Compound, Space group, System, Functional, Remark, Specific surface energy [J/m^2]
Ru₂OBr₂Cl₄(100), "C2/m, monoclinic", -, r2SCAN+rVV10, -, 0.15
CdSe, Fm-3m, "(311) surface, ending in half a plane of Se over Cd", r2SCAN, -, 0.38
BaZnSn₂(001), "Cmcm, orthorhombic", film 9.5 angstroms in thickness, r2SCAN+SOC, doubtful: it includes the strain energy of another functional's geometry, 0.59
orthorhombic CaVO3, Pnma, (120) surface, r2SCAN, -, 0.95
Sr₅Cu₂O₈(110), "I4/mmm, tetragonal", terminated by a half layer of Sr over 4 O, r2SCAN, "The ionisation energy lies outside the usual range, so it may be wrong", 1.21
chalcopyrite CuBS₂(102), -, -, r2SCAN, -, 0.46
RbScTe2, P63/mmc, (21-30) surface, r2SCAN+rVV10, -, 0.49
Li₂RuAl(110), "F-43m, cubic", -, r2SCAN, -, 1.31
Si₂O₃(10-12), "P-62c, hexagonal", -, r2SCAN, -, 1.52
La2SbTe3, P-4m2, (111) surface, r2SCAN+rVV10, -, 0.66
Ti2NbAl5, I4/mmm, "(100) surface, 9.8 Å film", BEEF-vdW, doubtful: it includes the strain energy of another functional's geometry, 1.79
CaAg₂Ga(10-10), "R-3m, rhombohedral", film 7.8 angstroms in thickness, MACE-MPA-0 (machine-learned potential), -, 0.58
CaIr₂SiGe(100), "P4/nmm, tetragonal", film 8.3 angstroms in thickness, PBEsol, -, 1.47
TaNb₆Co₆(10-11), "R-3m, rhombohedral", film 8.4 angstroms in thickness, r2SCAN, -, 3.00
MnNi₇As₂(101), "I4/mmm, tetragonal", -, r2SCAN, -, 1.63
Cu7S4, Pnma, (112) surface, r2SCAN, -, 0.42